First-principles data

GaAs0.125P0.625Sb0.25–Ge heterointerface (substrate: Ge(110)) by HSE06 + spin-orbit coupling -> valence band offset Ev(first layer) − Ev(second layer) -0.482 eV, calculated energy gap of the first layer 1.551 eV, calculated energy gap of the second layer 0.716 eV
β-(In0.125Ga0.875)2O3–β-AlGaO3 heterointerface (substrate: β-Ga2O3(001)) by a dielectric-dependent hybrid + spin-orbit coupling (remark: this method failed a lab check: barrier for holes) -> valence band offset Ev(first layer) − Ev(second layer) 0.116 eV
β-AlGaO3/β-Al1.25Ga0.75O3 on β-AlGaO3(−201) by a dielectric-dependent hybrid + spin-orbit coupling (remark: this method failed a lab check: barrier for holes) -> valence band offset Ev(first layer) − Ev(second layer) 0.098 eV
Al0.4375Ga0.5625As0.75P0.25–InAlP (In content 43.75%) heterointerface (substrate: GaAs(001)) by HSE06 + spin-orbit coupling -> valence band offset Ev(first layer) − Ev(second layer) 0.479 eV, calculated energy gap of the first layer 1.894 eV, calculated energy gap of the second layer 2.177 eV
AlGaAs (Al content 31.25%)–Zn0.5Cd0.5S0.5625Se0.4375 heterointerface (substrate: GaAs(110)) by HSE06 + spin-orbit coupling -> valence band offset Ev(first layer) − Ev(second layer) 1.023 eV, calculated energy gap of the first layer 1.719 eV, calculated energy gap of the second layer 2.154 eV
InAlP (In content 43.75%)–AlGaAs (Al content 18.75%) heterointerface (substrate: GaAs(001)) by HSE06 + spin-orbit coupling -> valence band offset Ev(first layer) − Ev(second layer) -0.701 eV, calculated energy gap of the first layer 2.177 eV, calculated energy gap of the second layer 1.534 eV
SrTiO3–NaTa0.25Nb0.75O3 heterointerface (substrate: SrTiO3(001)) by a dielectric-dependent hybrid + spin-orbit coupling -> valence band offset Ev(first layer) − Ev(second layer) 0.430 eV, calculated energy gap of the first layer 3.447 eV, calculated energy gap of the second layer 3.614 eV
YScO3/Ba0.5Sr0.5Sn0.25Ti0.75O3 on Ba0.5Sr0.5Sn0.25Ti0.75O3(001) by a dielectric-dependent hybrid + spin-orbit coupling -> valence band offset Ev(first layer) − Ev(second layer) -0.055 eV, calculated energy gap of the first layer 6.559 eV, calculated energy gap of the second layer 3.589 eV
InAlN (In content 6.25%)–AlGaN (Al content 50%) heterointerface (substrate: GaN(0001)) by HSE06 + spin-orbit coupling (remark: this method failed a lab check: barrier for holes) -> valence band offset Ev(first layer) − Ev(second layer) -0.207 eV